Simulation summary

La2Rh2Au in Cmmm
functional: DFT (r2SCAN)
compression modulus: 79 GPa